{"formula": "CoSbTe", "sg": "Pmn21", "xc": "r2SCAN", "electronic DOS in a window of about ±0.2 eV centered on the Fermi energy [states/eV per atom]": 0.285}
{"formula": "Pt2TaS2Se4", "sg": "P3m1", "xc": "r2SCAN", "electronic DOS in a window of about ±0.2 eV centered on the Fermi energy [states/eV per atom]": 0.256}
{"formula": "ScLa2Te2S2", "sg": "I4/mmm", "case": "(100) facet, 9.5 Å thin film", "xc": "r²SCAN+D3(BJ)-ATM", "electronic DOS in a window of about ±0.2 eV centered on the Fermi energy [states/eV per atom]": 0.653}
{"formula": "CoTa", "sg": "Pm-3m", "xc": "optB88-vdW", "remark": "not the ground state", "electronic DOS in a window of about ±0.2 eV centered on the Fermi energy [states/eV per atom]": 1.177, "Fermi-surface average of vF [10⁵ m/s]": 2.525, "spin polarisation of the electronic states near the Fermi level [%]": -8.46, "highest spin magnetic moment among all atomic sites [μ_B]": 1.358}
{"formula": "SbAl2NAs2", "sg": "Imm2", "xc": "LDA", "electronic DOS in a window of about ±0.2 eV centered on the Fermi energy [states/eV per atom]": 0.297}
{"formula": "Ga3Mg", "sg": "Pm-3m", "xc": "SCAN", "electronic DOS in a window of about ±0.2 eV centered on the Fermi energy [states/eV per atom]": 0.322, "Fermi-surface average of vF [10⁵ m/s]": 13.36}
{"formula": "PbLu2I2", "sg": "R-3m", "xc": "LDA", "electronic DOS in a window of about ±0.2 eV centered on the Fermi energy [states/eV per atom]": 0.148}
{"formula": "V2S3Se", "sg": "P3m1", "xc": "LDA (VWN)", "electronic DOS in a window of about ±0.2 eV centered on the Fermi energy [states/eV per atom]": 1.056, "highest spin magnetic moment among all atomic sites [μ_B]": 0.000}